Computed values

r2SCAN predicts that ZnAtO3(OH) in Cc has a H-site V$_{zz}$ of 4.04 ×10²¹ V/m², a hydrogen electric field gradient (EFG) asymmetry parameter of 0.02, a modulus of the hydrogen nuclear quadrupole coupling e²Qq/h of 0.279 MHz and a highest ν$_{NQR}$(H) of 0.211 MHz.

r2SCAN+U predicts that Ba$_2$CoO$_7$Si$_2$ in P$\bar{4}$2$_1$m has a Ba-site V$_{zz}$ of 7.24 ×10²¹ V/m², a barium electric field gradient (EFG) asymmetry parameter of 0.95, a modulus of the barium nuclear quadrupole coupling e²Qq/h of 41.3 MHz, a highest ν$_{NQR}$(Ba) of 23.6 MHz, a Co-site V$_{zz}$ of 7.26 ×10²¹ V/m² and a cobalt electric field gradient (EFG) asymmetry parameter of 0.00.

r2SCAN predicts that COS$_2$Sc$_4$ in P2/m has a C-site V$_{zz}$ of 0.14 ×10²¹ V/m², a carbon electric field gradient (EFG) asymmetry parameter of 0.66, an O-site V$_{zz}$ of 1.01 ×10²¹ V/m², an oxygen electric field gradient (EFG) asymmetry parameter of 0.61, a modulus of the oxygen nuclear quadrupole coupling e²Qq/h of 0.625 MHz and a highest ν$_{NQR}$(O) of 0.176 MHz.

r2SCAN predicts that AgHf(BO3)2 in C2/c has an Ag-site V$_{zz}$ of 6.32 ×10²¹ V/m², a silver electric field gradient (EFG) asymmetry parameter of 0.03, a Hf-site V$_{zz}$ of 26.1 ×10²¹ V/m², a hafnium electric field gradient (EFG) asymmetry parameter of 0.16, a modulus of the hafnium nuclear quadrupole coupling e²Qq/h of 2124 MHz and a highest ν$_{NQR}$(Hf) of 454 MHz.

r2SCAN predicts that ordered In$_{0.75}$Al$_{0.25}$ in P4/mmm has an Al-site V$_{zz}$ of 0.16 ×10²¹ V/m², an aluminum electric field gradient (EFG) asymmetry parameter of 0.00, a modulus of the aluminum nuclear quadrupole coupling e²Qq/h of 0.581 MHz and a highest ν$_{NQR}$(Al) of 0.174 MHz.

r2SCAN gives Ni$_6$PdY$_{12}$ in Im$\bar{3}$ an Y-site V$_{zz}$ of -3.43 ×10²¹ V/m², an yttrium electric field gradient (EFG) asymmetry parameter of 0.29, a Ni-site V$_{zz}$ of 5.75 ×10²¹ V/m², a nickel electric field gradient (EFG) asymmetry parameter of 0.95, a modulus of the nickel nuclear quadrupole coupling e²Qq/h of 22.5 MHz and a highest ν$_{NQR}$(Ni) of 12.9 MHz.

r2SCAN+rVV10 gives As$_2$SeSr$_4$ in Fd$\bar{3}$m a Sr-site V$_{zz}$ of -3.46 ×10²¹ V/m², a strontium electric field gradient (EFG) asymmetry parameter of 0.00, a modulus of the strontium nuclear quadrupole coupling e²Qq/h of 25.5 MHz, a highest ν$_{NQR}$(Sr) of 4.25 MHz, an As-site V$_{zz}$ of -6.58 ×10²¹ V/m² and an arsenic electric field gradient (EFG) asymmetry parameter of 0.00.

r2SCAN gives ZrFeP in P4/nmm a P-site V$_{zz}$ of 1.97 ×10²¹ V/m² and a phosphorus electric field gradient (EFG) asymmetry parameter of 0.00.

r2SCAN predicts that AgCu2F8 in P21/c has an Ag-site V$_{zz}$ of -19.3 ×10²¹ V/m², a silver electric field gradient (EFG) asymmetry parameter of 0.13, a Cu-site V$_{zz}$ of -23.2 ×10²¹ V/m², a copper electric field gradient (EFG) asymmetry parameter of 0.03, a modulus of the copper nuclear quadrupole coupling e²Qq/h of 124 MHz and a highest ν$_{NQR}$(Cu) of 61.8 MHz.

r2SCAN+rVV10 predicts that Sr2InN in P21/m has a N-site V$_{zz}$ of 0.99 ×10²¹ V/m², a modulus of the nitrogen nuclear quadrupole coupling e²Qq/h of 0.488 MHz and a highest ν$_{NQR}$(N) of 0.384 MHz.

r2SCAN gives AcInLiPt$_2$ in I$\bar{4}$m2 a Li-site V$_{zz}$ of 0.01 ×10²¹ V/m², an Ac-site V$_{zz}$ of 19.8 ×10²¹ V/m², an actinium electric field gradient (EFG) asymmetry parameter of 0.00, an In-site V$_{zz}$ of -3.48 ×10²¹ V/m², an indium electric field gradient (EFG) asymmetry parameter of 0.00 and a modulus of the indium nuclear quadrupole coupling e²Qq/h of 65.0 MHz.

r2SCAN+rVV10 gives RbSe$_3$SnTl in C2/m a Rb-site V$_{zz}$ of 2.66 ×10²¹ V/m², a rubidium electric field gradient (EFG) asymmetry parameter of 0.08, a modulus of the rubidium nuclear quadrupole coupling e²Qq/h of 8.57 MHz, a highest ν$_{NQR}$(Rb) of 4.29 MHz, a Tl-site V$_{zz}$ of -10.3 ×10²¹ V/m² and a thallium electric field gradient (EFG) asymmetry parameter of 0.71.

r2SCAN+U predicts that CuK$_2$NiO$_4$ in Fdd2 has a Cu-site V$_{zz}$ of -7.49 ×10²¹ V/m², a copper electric field gradient (EFG) asymmetry parameter of 0.41, a modulus of the copper nuclear quadrupole coupling e²Qq/h of 39.9 MHz, a highest ν$_{NQR}$(Cu) of 20.5 MHz, a Ni-site V$_{zz}$ of -13.9 ×10²¹ V/m² and a nickel electric field gradient (EFG) asymmetry parameter of 0.58.

r2SCAN gives Al$_2$Cu$_2$PtRhTi$_2$ in P$\bar{4}$m2 an Al-site V$_{zz}$ of -0.20 ×10²¹ V/m², an aluminum electric field gradient (EFG) asymmetry parameter of 0.75, a modulus of the aluminum nuclear quadrupole coupling e²Qq/h of 0.707 MHz and a highest ν$_{NQR}$(Al) of 0.195 MHz.

r2SCAN predicts that MgMnN2 in R-3m has a Mg-site V$_{zz}$ of -0.22 ×10²¹ V/m², a magnesium electric field gradient (EFG) asymmetry parameter of 0.03, a modulus of the magnesium nuclear quadrupole coupling e²Qq/h of 1.04 MHz, a highest ν$_{NQR}$(Mg) of 0.313 MHz, a Mn-site V$_{zz}$ of -0.37 ×10²¹ V/m² and a manganese electric field gradient (EFG) asymmetry parameter of 0.64.

r2SCAN gives CGd$_2$Ge$_2$Sc$_2$ in I4/mmm a Gd-site V$_{zz}$ of -16.5 ×10²¹ V/m², a gadolinium electric field gradient (EFG) asymmetry parameter of 0.01, a modulus of the gadolinium nuclear quadrupole coupling e²Qq/h of 505 MHz, a highest ν$_{NQR}$(Gd) of 253 MHz, a Sc-site V$_{zz}$ of -11.6 ×10²¹ V/m² and a scandium electric field gradient (EFG) asymmetry parameter of 0.00.